Calculations on ErIrSi [Pnma, no. 62] with r2SCAN yield an interband ε_2 at 3 eV of 12 and an interband ε_2 at 5 eV of 9.2.
With r2SCAN+rVV10, we obtain for Cu(AsF6)2 (copper(II) hexafluoroarsenate) [P-1, no. 2] a hole eff. mass (2° from [1−10]) of 12 m0.
With r2SCAN, we obtain for AgNi2VS4 [P-42m, no. 111] a vibrational Helmholtz free energy at 50 K of 40 meV/atom, a vibrational Helmholtz free energy at 100 K of 36 meV/atom, a vibrational Helmholtz free energy at 200 K of 19 meV/atom, a vibrational Helmholtz free energy at 298 K of -8 meV/atom, a vibrational Helmholtz free energy at 600 K of -133 meV/atom and a vibrational Helmholtz free energy at 1000 K of -356 meV/atom.
Calculations on C11H16ClN3O6S2 [P-1, no. 2] with r2SCAN+rVV10 yield a d_NN(H–N) of 1.01 Å, a d_NN(C–H) of 1.08 Å, a d_NN(C–N) of 1.35 Å, a closest C–C contact distance of 1.38 Å, a d_NN(C–O) of 1.43 Å and a d_NN(O–S) of 1.44 Å.
Calculations on Ag2Au3Zn6 [Cmmm, no. 65] with r2SCAN yield a Fermi-level density of states of 0.25 per eV per atom.
With r2SCAN, we obtain for K4HgNp3O12 [Im-3m, no. 229] a cell volume per atom of 15.6 Å^3/atom.
With LDA, we obtain for the At_i^0 defect in BaH2At [Cm, no. 8] (cell size N_atoms = 32) (remark: doubtful: the cell, or its vacuum, may be too small for this result) a net magnetic moment of the simulation cell (spin only) of 0.157 Bohr magnetons and a maximum site-projected spin moment of 0.046 Bohr magnetons.
With r2SCAN+rVV10, we obtain for RbKAgP [P21/m] an enthalpy of formation of -0.42 eV atom⁻¹.
Calculations on AuScO2 [R-3m] with r2SCAN yield a root-mean-square displacement of Au along one axis at 298 K of 0.091 Å, a root-mean-square displacement of Sc along one axis at 298 K of 0.082 Å and a root-mean-square displacement of O along one axis at 298 K of 0.079 Å.
With r2SCAN, we obtain for Sr2NF (strontium nitride fluoride) [Fd-3m, no. 227] (T = 300 K) a median mean free path of heat carriers of 24 nm, a median v_g of heat-carrying phonons of 2.8 km s⁻¹ and a median τ_ph (heat carriers) of 8.4 ps.
With r2SCAN, we obtain for Ag2W2O7 (silver pyrotungstate) [P-1, no. 2] a largest ω_LO among the polar modes of 1003 1/cm.
With r2SCAN+rVV10, we obtain for CsGaAl2Cl8 [R-3, no. 148] a d_NN(Al–Cl) of 2.14 Å, a d_NN(Ga–Cl) of 3.01 Å and a d_NN(Cs–Cl) of 3.59 Å.
Calculations on Pd9Au2Bi4 [P-3m1, no. 164] with r2SCAN yield an absorption cross section per particle volume (C_abs/V) for a small sphere immersed in water, 400 to 700 nm of 15 μm²/μm³ and an absorption cross section per particle volume (C_abs/V) for a small sphere immersed in water, 700 to 1350 nm of 5.5 μm²/μm³.
With r2SCAN, we obtain for the (112) surface plane of Cu5Au6 [Immm, no. 71] a γ_surf of 1.15 J/m2.
With r2SCAN, we obtain for zinc-blende GaAs [F-43m] an average volume of gallium atoms by Bader partitioning of 16.7 Å^3 and an average volume of arsenic atoms by Bader partitioning of 28.8 Å^3.
With AFQMC on cohesion (against r2SCAN), we obtain for SrAg2As2O7 [C2] an AFQMC correction to E_coh of 0.02 eV atom⁻¹.
Calculations on the (011) surface of Sr2SiS4 [P21/m] with r2SCAN yield a γ_surf of 0.33 J/m2.
Calculations on n-type carriers in Sc2Te3 (scandium sesquitelluride) [P-31c, no. 163] with r2SCAN with spin–orbit coupling (remark: The undoped crystal's own electrons and holes change the coefficient by 10 μV/K or more up to 10¹⁹ per cm³ at 300 K, up to 10²⁰ at 600 K and up to 10²⁰ at 900 K, and the second set's often at heavier doping and lower temperature too. Those values, of which some even have their sign reversed, hang on the gap, and on giving electrons and holes the same relaxation time. r2SCAN usually makes a gap too narrow. HSE06 gives these bands a gap of 0.54 eV) yield a Seebeck coefficient (1e+18 cm⁻³ doping, 900 K) of 113 uV/K, a Seebeck coefficient (1e+19 cm⁻³ doping, 900 K) of 101 uV/K, a Seebeck coefficient (1e+20 cm⁻³ doping, 900 K) of -76 uV/K and a Seebeck coefficient (1e+21 cm⁻³ doping, 900 K) of -149 uV/K.
Calculations on KCu2Br2Cl [Cmcm, no. 63] with r2SCAN+rVV10 yield an E_hull of 37 meV/atom, an atomisation energy per atom of 3.21 eV atom⁻¹ and a mass density of 3.99 g/cm³.
With r2SCAN+SOC, we obtain for MgSn [Pm-3m] (on the lattice of InSn) (remark: doubtful) a Fermi velocity averaged over the Fermi surface of 12.38 10⁵ m/s.
With r2SCAN, we obtain for Y2MgF8 [C2/m, no. 12] an E_hull of 41 meV/atom, an atomisation energy per atom of 5.81 eV atom⁻¹ and a mass density of 4.14 g/cm³.
With PBEsol, we obtain for ZrHfPt [P4/nmm, no. 129] a lowest optical phonon frequency at Γ (imaginary shown as negative) of 72.50 1/cm.
Calculations on MnSbO4 [Cm, no. 8] with r2SCAN+U yield a calculated band gap in the semiconducting spin channel of 3.08 eV.
Calculations on Mn2Ir [Pnma, no. 62] with r2SCAN yield an absolute local spin moment on Mn including SOC of 3.69 Bohr magnetons.